First-principles data

crystal & space group & functional & result \\
\hline
CePrH4 & R-3m & DFT (PBEsol) & cell volume V (hexagonal axes) 235.3 Å³; number of formula units Z 3 \\
Y5Ge3 & P6_3/mcm & r2SCAN+rVV10 & cell volume V (Z = 2) 398.6 Å³; volume per atom 24.91 Å³ \\
Li2Sr2Mg2O5 & P-3m1 & SCAN & cell volume V 127.9 Å³; number of atoms in the cell 11; volume per atom 11.62 Å³ \\
Ta2VMo5 & I4/mmm & PET-MAD-S 1.6 (machine-learned potential) & cell volume V 255.1 Å³; number of formula units Z 2 \\
CN & Pnnm & DFT (r2SCAN) & cell volume V 49.34 Å³; number of formula units Z 4 \\
Nb2VRh & P4/mmm & AM05 & cell volume V 61.45 Å³; number of atoms in the cell 4 \\
ZnSeF & C2 & DFT (r2SCAN) & cell volume V 251.9 Å³; number of formula units Z 4; volume per atom 20.99 Å³ \\
In2SnPb & I-4m2 & r2SCAN+rVV10 & cell volume V (8 atoms) 219.5 Å³; volume per atom 27.44 Å³ \\